Simulation summary

[DFT-r2SCAN] HfTi3Rh2 [P4mm]: CIE 1976 lightness = 82, CIE a* = -2, CIELAB b* = 5, C* value in CIELAB color space = 5
[DFT-r2SCAN] Ba5Ag6 [Cmmm]: CIE 1976 lightness = 80, CIE a* = -2, CIELAB b* = 7, C* value in CIELAB color space = 8
[DFT-r2SCAN] Cu2 In1 Mg8 [C2/m]: CIE 1976 lightness = 93, CIE a* = 0.00, CIELAB b* = 0.00, C* value in CIELAB color space = 0.00
[DFT-r2SCAN] Ag3 Au4 Sn2 [P1̄]: CIE 1976 lightness = 87, CIE a* = 0.00, CIELAB b* = 4, C* value in CIELAB color space = 4
[DFT-r2SCAN] Ag2 Ba1 Ga2 [I4/mmm]: CIE 1976 lightness = 82, CIE a* = 1, CIELAB b* = 4, C* value in CIELAB color space = 4
[DFT-r2SCAN] C15 Laves phase CeRh₂: CIE 1976 lightness = 83, CIE a* = 0.00, CIELAB b* = 3, C* value in CIELAB color space = 3
[DFT-r2SCAN] BaCu2As2 [P4/nmm]: CIE 1976 lightness = 61, CIE a* = 3, CIELAB b* = -13, C* value in CIELAB color space = 13
[DFT-r2SCAN] Pt2 Sc3 Zr1 [Pmc2₁]: CIE 1976 lightness = 75, CIE a* = 0.00, CIELAB b* = 8, C* value in CIELAB color space = 8
[DFT-r2SCAN] Nb2 Ta1 W1 [P2/m]: CIE 1976 lightness = 79, CIE a* = 0.00, CIELAB b* = 1, C* value in CIELAB color space = 1
[DFT-r2SCAN] Ni4 Rh1 Ti1 [P6/mmm]: CIE 1976 lightness = 85, CIE a* = 1, CIELAB b* = 0.00, C* value in CIELAB color space = 1
[DFT-r2SCAN] Mg3 Pt3 Sc1 [Cmmm]: CIE 1976 lightness = 80, CIE a* = 2, CIELAB b* = 12, C* value in CIELAB color space = 12
[DFT-r2SCAN] Sc2 Se1 Si1 [R3̄m]: CIE 1976 lightness = 70, CIE a* = 3, CIELAB b* = 3, C* value in CIELAB color space = 4